orthorhombic Ni-Al compound Ni₅Al₃ in Cmmm was studied in r2SCAN, where its single-crystal elastic constant C11 equals 229 GPa, its single-crystal elastic constant C12 equals 169 GPa, its single-crystal elastic constant C13 equals 157 GPa, its single-crystal elastic constant C22 equals 276 GPa, its single-crystal elastic constant C23 equals 124 GPa and its single-crystal elastic constant C33 equals 288 GPa.
tetragonal Ag₂CuSnTe₄ (silver copper tin telluride) in I4̄2m was studied in r2SCAN+rVV10, where its single-crystal elastic constant C11 equals 58.1 GPa, its single-crystal elastic constant C12 equals 44.2 GPa, its single-crystal elastic constant C13 equals 46.1 GPa, its single-crystal elastic constant C33 equals 64.3 GPa, its single-crystal elastic constant C44 equals 18.4 GPa and its single-crystal elastic constant C66 equals 14.6 GPa.
Within r2SCAN, Sc2PtGe in P21/m is found to have a single-crystal elastic constant C44 of 74.6 GPa, a single-crystal elastic constant C55 of 47.7 GPa, a single-crystal elastic constant C66 of 82.0 GPa, a single-crystal elastic constant C15 of 21.8 GPa, a single-crystal elastic constant C25 of 1.9 GPa and a single-crystal elastic constant C35 of -1.9 GPa.
Within r2SCAN, tetragonal Ba₅Eu₈Zn₄O₂₁ (barium europium zinc oxide) in I4/m is found to have a single-crystal elastic constant C16 of 3.2 GPa.
monoclinic dicalcium uranate in P2₁/c was studied in r2SCAN, where its single-crystal elastic constant C11 equals 158 GPa, its single-crystal elastic constant C12 equals 62.5 GPa, its single-crystal elastic constant C13 equals 55.3 GPa, its single-crystal elastic constant C22 equals 174 GPa, its single-crystal elastic constant C23 equals 68.1 GPa and its single-crystal elastic constant C33 equals 196 GPa.
triclinic MgFe₄P₁₂O₃₆ in P1 was studied in r2SCAN+U, where its single-crystal elastic constant C56 equals 0.6 GPa.
Within r2SCAN, triclinic BaGa₂(P₂O₇)₂ in P1̄ is found to have a single-crystal elastic constant C11 of 151 GPa, a single-crystal elastic constant C12 of 48.2 GPa, a single-crystal elastic constant C13 of 25.1 GPa, a single-crystal elastic constant C22 of 164 GPa, a single-crystal elastic constant C23 of 22.8 GPa and a single-crystal elastic constant C33 of 107 GPa.
orthorhombic Ti-Al compound Ti₃Al₅ in Pmmm was studied in r2SCAN, where its single-crystal elastic constant C44 equals 109 GPa, its single-crystal elastic constant C55 equals 91.7 GPa and its single-crystal elastic constant C66 equals 111 GPa.